Computed values

| Crystal | Symmetry | System | Functional | Remark | Result | lab value |
|---|---|---|---|---|---|---|
| BaAu2GeSeS3 | P1 | - | r²SCAN and r²SCAN+rVV10 | - | maximum polar-mode LO frequency ωLO 382 cm-1 | - |
| RaAuSeF | P4/nmm | - | PET-MAD-S 1.6 (machine-learned potential) | without LO-TO splitting | highest phonon wavenumber at q = 0 (without LO–TO splitting) 241 cm-1 | - |
| SrHfN2 | P4/nmm | - | DFT-r2SCAN | - | calculated Eg^dir 1.968 eV | - |
| Ba2PdAu3Zn4 | P-4m2 | - | DFT-r2SCAN | - | mass per unit volume 9.22 g/cc | - |
| SrTiO3 (strontium titanium trioxide) | R-3 | (10-11) facet, film thickness 4.4 Å | r²SCAN+D3(BJ) | - | surface energy γ 0.88 J m⁻² | - |
| Pr4B4O11F2 | C2/c | - | DFT-r2SCAN | 4f levels left out | formation energy relative to the convex hull 1 meV atom⁻¹; mass per unit volume 5.84 g/cc | - |
| K2CaMgP2 | P-4m2 | - | PET-MAD-S 1.6 (machine-learned potential) | - | wavenumber of the lowest-lying optical phonon at the Brillouin zone centre (negative if imaginary) 84.72 cm-1 | - |
| A15 V3Sn | Pm-3n | biaxially strained by -1.5% in the (111) plane | DFT-HSE06 | - | calculated band gap Eg 0.00 eV | unstrained V3Sn (A15, Pm-3n): band gap = 0 eV (a metal, no gap) |
| ZnBe3Se4 | P-43m | interstitial beryllium (Be_i), at the allowed chemical potentials that minimize its formation energy | r²SCAN with HSE06 band edges | - | charge-state +2 formation energy (EF at the VB maximum) -0.75 eV; charge-state +1 formation energy (EF at the VB maximum) 2.23 eV; charge-state -1 formation energy (EF at the VB maximum) 7.46 eV; charge-state -2 formation energy (EF at the VB maximum) 10.54 eV | - |
| BaInAlF6 | P3m1 | hole-type charge carriers | r²SCAN with spin–orbit coupling | - | maximum power factor per unit relaxation time (PF/τ) at 300 K 23 ×10¹⁰ W/(m K² s); maximum power factor per unit relaxation time (PF/τ) at 600 K 44 ×10¹⁰ W/(m K² s); maximum power factor per unit relaxation time (PF/τ) at 900 K 53 ×10¹⁰ W/(m K² s) | - |
| SrPaF6 | Fm-3m | - | DFT-r2SCAN | - | net magnetization 0.12 Bohr magnetons per atom | - |
| Hf2ZnIn | P4/mmm | - | DFT-r2SCAN | doubtful | ħω_p,c 2.976 eV | - |